Simulation summary

DFT-r2SCAN gives Ag₃Zn₆Ga₂ (C2/m) a distance to the convex hull of 97 meV atom⁻¹, an atomisation energy per atom of 2.04 eV atom⁻¹, a N(EF) of 0.27 per eV per atom, an unrenormalized Sommerfeld coefficient γ0 of 7.0 mJ/(mol K²) and a ρ of 7.90 g/cm3.
DFT-r2SCAN gives MgNi₃As₂ (C2/m) a distance to the convex hull of 12 meV atom⁻¹, an atomisation energy per atom of 3.94 eV atom⁻¹, a N(EF) of 0.45 per eV per atom, an unrenormalized Sommerfeld coefficient γ0 of 6.36 mJ/(mol K²) and a ρ of 6.96 g/cm3.
PBEsol+DMFT gives VFeCoGa (F4̄3m) (uniaxially strained by -1.6% along [001]) an electronic specific-heat coefficient γ of 25.136 mJ/(mol K²).
DFT-r2SCAN predicts that Sc₂Pt₂Ga₃Ge (Cm) has a distance to the convex hull of 14 meV atom⁻¹, an atomisation energy per atom of 4.89 eV atom⁻¹, a N(EF) of 0.24 per eV per atom, an unrenormalized Sommerfeld coefficient γ0 of 4.48 mJ/(mol K²), a ρ of 9.40 g/cm3 and a ΔEf with SOC of -0.909 eV atom⁻¹.
DFT-r2SCAN predicts that Y₃AgGa₃ (C2/m) has a distance to the convex hull of 19 meV atom⁻¹, an atomisation energy per atom of 4.06 eV atom⁻¹, a N(EF) of 0.49 per eV per atom, an unrenormalized Sommerfeld coefficient γ0 of 8.12 mJ/(mol K²) and a ρ of 6.11 g/cm3.
PBEsol+DMFT predicts that Pd₂P (Fm3̄m) has an electronic specific-heat coefficient γ of 4.440 mJ/(mol K²).
DFT-r2SCAN predicts that calcium carbodiimide (CaCN₂) (R3̄m) has a Cv (T = 50 K) of 8.8 J/(mol K), a Cv (T = 100 K) of 30.0 J/(mol K), a Cv (T = 200 K) of 55.6 J/(mol K), a Cv (T = 298 K) of 67.6 J/(mol K), a Cv (T = 600 K) of 83.2 J/(mol K) and a Cv (T = 1000 K) of 91.6 J/(mol K). Experiment gives CaCN2 (R-3m) a heat capacity of 83.24 J/(mol K) (298.15 K).
DFT-r2SCAN gives Tb₄Fe₃B₆ (C2/m) a distance to the convex hull of 70 meV atom⁻¹, a N(EF) of 0.28 per eV per atom, an unrenormalized Sommerfeld coefficient γ0 of 8.6 mJ/(mol K²), a ρ of 7.99 g/cm3 and a total mag. moment w/o 4f contribution of 0.00 μB per formula unit.
DFT-r2SCAN gives Hf2CoP2 (P63/mmc) a distance to the convex hull of 61 meV atom⁻¹, an atomisation energy per atom of 6.02 eV atom⁻¹, a N(EF) of 0.26 per eV per atom, an unrenormalized Sommerfeld coefficient γ0 of 3.05 mJ/(mol K²), a ρ of 10.28 g/cm3 and a ΔEf with SOC of -1.169 eV atom⁻¹.
DFT-r2SCAN predicts that Ru₄Al₃Ge (Pmmm) has a distance to the convex hull of 1 meV atom⁻¹, an atomisation energy per atom of 5.61 eV atom⁻¹, a N(EF) of 0.67 per eV per atom, an unrenormalized Sommerfeld coefficient γ0 of 12.64 mJ/(mol K²) and a ρ of 8.72 g/cm3.
DFT-r2SCAN gives BaRuOF₄ (Pbcm) a phonon contribution to the entropy (T = 50 K) of 18.9 J/(mol K), a phonon contribution to the entropy (T = 100 K) of 56.7 J/(mol K), a phonon contribution to the entropy (T = 200 K) of 126.7 J/(mol K), a phonon contribution to the entropy (T = 298 K) of 181.3 J/(mol K), a phonon contribution to the entropy (T = 600 K) of 291.2 J/(mol K) and a phonon contribution to the entropy (T = 1000 K) of 378.0 J/(mol K).
DFT-r2SCAN predicts that Ir₂Sn₃ (P6₃/mmc) has a distance to the convex hull of 21 meV atom⁻¹, an atomisation energy per atom of 5.07 eV atom⁻¹, a N(EF) of 0.32 per eV per atom, an unrenormalized Sommerfeld coefficient γ0 of 3.75 mJ/(mol K²), a ρ of 11.92 g/cm3 and a ΔEf with SOC of -0.242 eV atom⁻¹.
DFT-r2SCAN predicts that Y₂SbO₂ (I4/mmm) has a distance to the convex hull of 0.0 meV atom⁻¹, an atomisation energy per atom of 6.27 eV atom⁻¹, a N(EF) of 0.13 per eV per atom, an unrenormalized Sommerfeld coefficient γ0 of 1.50 mJ/(mol K²), a ρ of 5.61 g/cm3 and a ΔEf with SOC of -2.976 eV atom⁻¹.
DFT-r2SCAN predicts that BaRu₂O₈ (C2/m) has a Cv (T = 50 K) of 81 J/(mol K), a Cv (T = 100 K) of 138 J/(mol K), a Cv (T = 200 K) of 187 J/(mol K), a Cv (T = 298 K) of 213 J/(mol K), a Cv (T = 600 K) of 252 J/(mol K) and a Cv (T = 1000 K) of 265 J/(mol K).
DFT-r2SCAN predicts that V₄WMo₃ (Pmmm) has a distance to the convex hull of 3 meV atom⁻¹, an atomisation energy per atom of 5.56 eV atom⁻¹, a N(EF) of 0.65 per eV per atom, an unrenormalized Sommerfeld coefficient γ0 of 12.32 mJ/(mol K²), a ρ of 9.79 g/cm3 and a ΔEf with SOC of -0.115 eV atom⁻¹.
a learned potential, harmonic, at constant volume, on a structure that the potential relaxed and DFT didn't predicts that chromium orthoniobate (CrNbO₄) (P2₁2₁2) has a constant-volume heat capacity CV at 298 K (MLIP, harmonic approximation) of 108.6 J/(mol K).
PBEsol+DMFT predicts that IrNi₅ (C2/m) (uniaxially strained by -0.8% along [001]) has an electronic specific-heat coefficient γ of 42.354 mJ/(mol K²).
DFT-r2SCAN gives La₅Ga₂Sn (I4/mcm) a distance to the convex hull of 0.0 meV atom⁻¹, an atomisation energy per atom of 4.23 eV atom⁻¹, a N(EF) of 0.63 per eV per atom, an unrenormalized Sommerfeld coefficient γ0 of 11.84 mJ/(mol K²), a ρ of 6.32 g/cm3 and a ΔEf with SOC of -0.660 eV atom⁻¹.
PBEsol+DMFT gives a film, in (110) orientation, of Y₂RuCo (with a thickness of about 7 Å) an electronic specific-heat coefficient γ of 32.540 mJ/(mol K²).
PBEsol+DMFT predicts that Ni₈P(110) surface (I4/mmm) (10.3 Å slab) has an electronic specific-heat coefficient γ of 94.95 mJ/(mol K²).
DFT-r2SCAN gives BiNpPuO₂ (Cmcm) a distance to the convex hull of 0.0 meV atom⁻¹, an atomisation energy per atom of 5.73 eV atom⁻¹, a N(EF) of 0.65 per eV per atom, an unrenormalized Sommerfeld coefficient γ0 of 7.60 mJ/(mol K²), a ρ of 11.44 g/cm3 and a ΔEf with SOC of -2.608 eV atom⁻¹.
DFT-r2SCAN gives Sc₂FeSn₂ (C2/m) a distance to the convex hull of 137 meV atom⁻¹, an atomisation energy per atom of 4.27 eV atom⁻¹, a N(EF) of 0.49 per eV per atom, an unrenormalized Sommerfeld coefficient γ0 of 5.80 mJ/(mol K²), a ρ of 5.97 g/cm3 and a ΔEf with SOC of -0.420 eV atom⁻¹.
DFT-r2SCAN gives V₉S₈ (P1) a phonon contribution to the entropy (T = 50 K) of 17 J/(mol K), a phonon contribution to the entropy (T = 100 K) of 87 J/(mol K), a phonon contribution to the entropy (T = 200 K) of 262 J/(mol K), a phonon contribution to the entropy (T = 298 K) of 403 J/(mol K), a phonon contribution to the entropy (T = 600 K) of 678 J/(mol K) and a phonon contribution to the entropy (T = 1000 K) of 891 J/(mol K).
DFT-r2SCAN gives Ca₃Y₂Si₃O₁₂ (Ia3̄d) a Cv (T = 50 K) of 38 J/(mol K), a Cv (T = 100 K) of 132 J/(mol K), a Cv (T = 200 K) of 274 J/(mol K), a Cv (T = 298 K) of 354 J/(mol K), a Cv (T = 600 K) of 448 J/(mol K) and a Cv (T = 1000 K) of 480 J/(mol K).
r2SCAN+rVV10 gives AgAlSnTe₄ (I4̄) a Cv (T = 50 K) of 85.4 J/(mol K), a Cv (T = 100 K) of 130.2 J/(mol K), a Cv (T = 200 K) of 159.6 J/(mol K), a Cv (T = 298 K) of 167.3 J/(mol K), a Cv (T = 600 K) of 172.9 J/(mol K) and a Cv (T = 1000 K) of 173.6 J/(mol K).
DFT-r2SCAN gives TbFe₆Ge₆ (Cmcm) a distance to the convex hull of 2 meV atom⁻¹, a N(EF) of 0.35 per eV per atom, an unrenormalized Sommerfeld coefficient γ0 of 10.8 mJ/(mol K²), a ρ of 8.32 g/cm3 and a total mag. moment w/o 4f contribution of 0.00 μB per formula unit.
r2SCAN+rVV10 predicts that MgIn₅Te₈ (C2) has a distance to the convex hull of 49 meV atom⁻¹, an atomisation energy per atom of 2.97 eV atom⁻¹, a N(EF) of 0.28 per eV per atom, an unrenormalized Sommerfeld coefficient γ0 of 9.2 mJ/(mol K²), a ρ of 5.34 g/cm3 and a ΔEf with SOC of -0.463 eV atom⁻¹.
DFT-r2SCAN predicts that CaAu₃InAl (C2/c) has a distance to the convex hull of 97 meV atom⁻¹, an atomisation energy per atom of 3.58 eV atom⁻¹, a N(EF) of 0.34 per eV per atom, an unrenormalized Sommerfeld coefficient γ0 of 4.80 mJ/(mol K²), a ρ of 9.87 g/cm3 and a ΔEf with SOC of -0.535 eV atom⁻¹.
DFT-r2SCAN predicts that HfTi₂Ni₃PdAs₄ (Pm) has a distance to the convex hull of 37 meV atom⁻¹, an atomisation energy per atom of 4.86 eV atom⁻¹, a N(EF) of 0.15 per eV per atom, an unrenormalized Sommerfeld coefficient γ0 of 3.8 mJ/(mol K²), a ρ of 8.35 g/cm3 and a ΔEf with SOC of -0.748 eV atom⁻¹.
DFT-r2SCAN gives Sc₇BCl₁₂ (R3) a phonon contribution to the entropy (T = 50 K) of 44 J/(mol K), a phonon contribution to the entropy (T = 100 K) of 168 J/(mol K), a phonon contribution to the entropy (T = 200 K) of 408 J/(mol K), a phonon contribution to the entropy (T = 298 K) of 580 J/(mol K), a phonon contribution to the entropy (T = 600 K) of 912 J/(mol K) and a phonon contribution to the entropy (T = 1000 K) of 1162 J/(mol K).
PBEsol+DMFT predicts that Ni₄Zn(110) surface (I4/m) (11.8 Å slab) has an electronic specific-heat coefficient γ of 67.20 mJ/(mol K²).
PBEsol+DMFT gives Co₂Ni₂GePb (P4mm) an electronic specific-heat coefficient γ of 34.236 mJ/(mol K²).